First-principles data

| Compound | Space group | Theory | Result |
|---|---|---|---|
| RbSrPS4 | P21/m | r2SCAN+rVV10 | quadrupole coupling size (Sr) 28.0 MHz; highest NQR line (Sr) 4.55 MHz; field gradient Vzz (P) 0.83 ×10²¹ V/m²; field gradient's asymmetry (P) 0.12 |
| NaLiPd2F6 | R3 | r2SCAN meta-GGA | quadrupole coupling size (Li) 0.048 MHz; highest NQR line (Li) 0.024 MHz |
| Ca2LaSe3 | Immm | r2SCAN+rVV10 | quadrupole coupling size (La) 6.35 MHz; highest NQR line (La) 1.34 MHz |
| Sr2ZnNbO6 | C2/m | r2SCAN meta-GGA | quadrupole coupling size (Zn) 0.767 MHz; highest NQR line (Zn) 0.229 MHz; field gradient Vzz (Nb) 0.82 ×10²¹ V/m²; field gradient's asymmetry (Nb) 0.52; quadrupole coupling size (Nb) 6.32 MHz; highest NQR line (Nb) 1.03 MHz |
| Hf2Co2Zn3 | C2/m | r2SCAN meta-GGA | quadrupole coupling size (Co) 28.8 MHz; highest NQR line (Co) 6.16 MHz |
| Sc2O2Se | P63/mmc | r2SCAN meta-GGA | quadrupole coupling size (O) 1.27 MHz; highest NQR line (O) 0.381 MHz; field gradient Vzz (Se) 5.92 ×10²¹ V/m²; field gradient's asymmetry (Se) 0.00 |
| C6H12Cl2MnN4O2 | P21/c | r2SCAN+rVV10 | quadrupole coupling size (O) 8.56 MHz; highest NQR line (O) 2.36 MHz; field gradient Vzz (Cl) 3.70 ×10²¹ V/m²; field gradient's asymmetry (Cl) 0.35; quadrupole coupling size (Cl) 7.31 MHz; highest NQR line (Cl) 3.72 MHz |
| NdGa2Al2 | I4/mmm | r2SCAN meta-GGA | quadrupole coupling size (Al) 3.54 MHz; highest NQR line (Al) 1.06 MHz |
| SrCaInN | Cmcm | r2SCAN meta-GGA | quadrupole coupling size (Ca) 3.74 MHz; highest NQR line (Ca) 0.783 MHz; field gradient Vzz (In) 18.9 ×10²¹ V/m²; field gradient's asymmetry (In) 0.35; quadrupole coupling size (In) 352 MHz; highest NQR line (In) 58.1 MHz |
| ZnInSn | P-1 | r2SCAN meta-GGA | quadrupole coupling size (In) 105 MHz; highest NQR line (In) 17.3 MHz; field gradient Vzz (Sn) -1.81 ×10²¹ V/m²; field gradient's asymmetry (Sn) 0.38 |
| LaCu8Zn4 | I4/mmm | r2SCAN meta-GGA | quadrupole coupling size (Zn) 4.35 MHz; highest NQR line (Zn) 1.27 MHz |
| C8H24As6BiN2RbS12 | R-3 | r2SCAN+rVV10 | quadrupole coupling size (Bi) 30.3 MHz; highest NQR line (Bi) 5.05 MHz; field gradient Vzz (As) -19.7 ×10²¹ V/m²; field gradient's asymmetry (As) 0.25; quadrupole coupling size (As) 148 MHz; highest NQR line (As) 74.9 MHz |
| MnAu8Ga2 | P-1 | r2SCAN meta-GGA | quadrupole coupling size (Ga) 10.8 MHz; highest NQR line (Ga) 5.97 MHz |
| ordered BaIn0.5Al3.5 | P-4m2 | r2SCAN meta-GGA | quadrupole coupling size (In) 196 MHz; highest NQR line (In) 32.7 MHz |
| ScZr3Ti2 | P-62m | r2SCAN meta-GGA | quadrupole coupling size (Zr) 16.1 MHz; highest NQR line (Zr) 4.64 MHz; field gradient Vzz (Ti) 0.60 ×10²¹ V/m²; field gradient's asymmetry (Ti) 0.00; quadrupole coupling size (Ti) 3.56 MHz; highest NQR line (Ti) 0.762 MHz |
| Li3Mg2RuO6 | C2/m | r2SCAN meta-GGA | quadrupole coupling size (Ru) 8.12 MHz; highest NQR line (Ru) 2.24 MHz |
| LaIrGa2Al4 | P4/mmm | r2SCAN meta-GGA | quadrupole coupling size (Ga) 3.90 MHz; highest NQR line (Ga) 1.95 MHz; field gradient Vzz (Al) 2.73 ×10²¹ V/m²; field gradient's asymmetry (Al) 0.44; quadrupole coupling size (Al) 9.68 MHz; highest NQR line (Al) 2.81 MHz |
| BaIn2Al2 | I4/mmm | r2SCAN meta-GGA | quadrupole coupling size (In) 210 MHz; highest NQR line (In) 35.0 MHz; field gradient Vzz (Al) -1.02 ×10²¹ V/m²; field gradient's asymmetry (Al) 0.00; quadrupole coupling size (Al) 3.60 MHz; highest NQR line (Al) 1.08 MHz |
| Li2V2O3(PO4)2 | P21212 | r2SCAN meta-GGA | quadrupole coupling size (V) 4.00 MHz; highest NQR line (V) 0.801 MHz; field gradient Vzz (P) -4.16 ×10²¹ V/m²; field gradient's asymmetry (P) 0.02 |
| CaCoFeF6 | P42nm | r2SCAN+U | quadrupole coupling size (Co) 96.3 MHz; highest NQR line (Co) 20.6 MHz; field gradient Vzz (Fe) 18.2 ×10²¹ V/m²; field gradient's asymmetry (Fe) 0.22 |
| CaAs2O6 | P63/mcm | r2SCAN meta-GGA | quadrupole coupling size (As) 10.1 MHz; highest NQR line (As) 5.03 MHz; field gradient Vzz (O) -11.4 ×10²¹ V/m²; field gradient's asymmetry (O) 0.84; quadrupole coupling size (O) 7.03 MHz; highest NQR line (O) 1.91 MHz |
| lithium gadolinium tetraphosphate | C2/c | r2SCAN meta-GGA | quadrupole coupling size (Gd) 194 MHz; highest NQR line (Gd) 107 MHz |
| YNiPdGe2 | I-4m2 | r2SCAN meta-GGA | quadrupole coupling size (Ge) 27.7 MHz; highest NQR line (Ge) 4.61 MHz |
| Ca2MgAu9Zn2 | C222 | r2SCAN meta-GGA | quadrupole coupling size (Mg) 2.47 MHz; highest NQR line (Mg) 0.741 MHz |
| Na3Mg2TcO6 | C2/m | r2SCAN meta-GGA | quadrupole coupling size (Tc) 32.2 MHz; highest NQR line (Tc) 5.32 MHz |
| Cs2K2PuO6 | C2/m | r2SCAN meta-GGA | quadrupole coupling size (K) 4.83 MHz; highest NQR line (K) 2.43 MHz |
| Ca2Ni7ZnAs3 | I-4m2 | r2SCAN meta-GGA | quadrupole coupling size (Zn) 2.26 MHz; highest NQR line (Zn) 0.679 MHz |
| Li2Zn(CO3)2 | R-3 | r2SCAN meta-GGA | quadrupole coupling size (O) 7.68 MHz; highest NQR line (O) 2.04 MHz |
| BaScF6 | R-3m | r2SCAN meta-GGA | quadrupole coupling size (Sc) 15.0 MHz; highest NQR line (Sc) 3.21 MHz; field gradient Vzz (F) 6.28 ×10²¹ V/m²; field gradient's asymmetry (F) 0.39 |
| FeZrSbO6 | P312 | r2SCAN+U | quadrupole coupling size (O) 4.49 MHz; highest NQR line (O) 1.20 MHz |
| ZrCo2Al5 | I4/mmm | r2SCAN meta-GGA | quadrupole coupling size (Co) 28.8 MHz; highest NQR line (Co) 6.18 MHz |
| Sr2NI | R-3m | r2SCAN+rVV10 | quadrupole coupling size (N) 0.513 MHz; highest NQR line (N) 0.385 MHz; field gradient Vzz (I) 17.6 ×10²¹ V/m²; field gradient's asymmetry (I) 0.00; quadrupole coupling size (I) 292 MHz; highest NQR line (I) 87.7 MHz |